Simulation summary

Q: What does HSE06 with spin-orbit coupling give for tetragonal CaPb2SnTe2Se2 in P4/mmm?
A: The HSE06+SOC band gap is 0.00 eV and the signed inversion gap at the HSE06 level (positive if normal, negative if inverted) is -0.67 eV.

Q: What does r2SCAN give for monoclinic MoRh2Pt4 in C2/m?
A: The EFG Vzz (Mo) is -1.52 ×10²¹ V/m², the magnitude of the Mo quadrupole coupling constant is 0.809 MHz, the highest Mo NQR frequency is 0.232 MHz, the EFG Vzz (Rh) is -2.85 ×10²¹ V/m² and the EFG asymmetry parameter η at the Rh site is 0.69.

Q: What does r2SCAN give for tetragonal Sc4Ir5Al in P4/mmm?
A: The wavelength of the dip in reflectivity is 400 nm and the reflectance at the dip is 30 %.

Task: estimate the r2SCAN result for rhombohedral Zr3C in R-3m.
Answer: ΔHf -0.47 eV/atom